First-principles data

Task: estimate the r2SCAN+D3(BJ) result for fcc Ar.
Answer: unit cell volume 148.5 Å³ and number of atoms in the cell 4

Task: estimate the vdW-DF3-opt2 result for trigonal Ti₂Al₂Se₄S₃ (space group No. 164).
Answer: unit cell volume 454.5 Å³ and number of formula units Z 2

Q: What does WC give for ScNi6AsP3 (space group P-6m2)?
A: The cell volume V (11 atoms) is 134.6 Å³.

Q: What does PET-OMat-S (machine-learned potential) give for orthorhombic Mo₂Ti₂CN (space group No. 44)?
A: The unit cell volume (Z = 2) is 151.9 Å³ and the volume per atom is 12.66 Å³.

Task: estimate the r²SCAN result for tetragonal Ti₂PbBaO₆ (space group No. 99).
Answer: cell volume 130.1 Å³ and number of atoms in the cell 10

Q: What does r²SCAN give for orthorhombic Pb₂SrO₃ (space group No. 62)?
A: The cell volume is 504.5 Å³ and the number of atoms in the cell is 24.

Task: estimate the SevenNet-l3i5 (machine-learned potential) result for B2 FeCo (space group No. 221).
Answer: cell volume V 22.96 Å³, number of formula units Z 1 and volume per atom 11.48 Å³

Q: What does r²SCAN give for KAc4As2Te3 (space group R-3m)?
A: The volume of the unit cell (hexagonal axes, Z = 3) is 1117 Å³.

Task: estimate the r²SCAN result for orthorhombic CdPbAgO₄ (space group No. 74).
Answer: unit cell volume (Z = 4) 413.3 Å³ and volume per atom 14.76 Å³

Q: What does SevenNet-l3i5 (machine-learned potential) give for orthorhombic Cr₂TiSi₆ (space group No. 21)?
A: The unit cell volume is 228.7 Å³ and the number of atoms in the cell is 18.

Task: estimate the PET-MAD-S 1.6 (machine-learned potential) result for tetragonal CaPb₂Cl₆ (space group No. 139).
Answer: unit cell volume (18 atoms) 534.0 Å³ and volume per atom 29.67 Å³

Q: What does PBEsol give for orthorhombic CrSi₂ (space group No. 70)?
A: The unit cell volume (24 atoms) is 277.8 Å³ and the volume per atom is 11.58 Å³.

Task: estimate the r²SCAN result for orthorhombic PtCoNp (space group No. 74).
Answer: unit cell volume 208.9 Å³ and number of atoms in the cell 12

Q: What does PBEsol give for trigonal ZnCdS₂ (space group No. 156)?
A: The conventional cell volume is 263.6 Å³, the number of formula units Z is 3 and the volume per atom is 21.97 Å³.

Task: estimate the r²SCAN result for monoclinic SnPbRb₂GeSe₄ (space group No. 8).
Answer: unit cell volume (18 atoms) 565.6 Å³ and volume per atom 31.42 Å³

Q: What does PBEsol give for tetragonal SnGe₃ (space group No. 122)?
A: The unit cell volume is 328.0 Å³ and the number of formula units Z is 4.